{"formula": "Sr3Ta6Si4O26", "sg": "P-62m, #189", "case": "evaluated at temperature T = 300 K", "xc": "r2SCAN", "cubic forces at classical thermal displacements percent of harmonic": 14, "four phonon percent of heat carrying phonons scattering": 18, "tunnelling percent of conductivity": 51}